Calculated properties

Formula; Symmetry; Theory; Unit cell volume [Å³]; Number of formula units Z
Pd5InAl4; P4/mmm, tetragonal; r2SCAN; 148.6; 1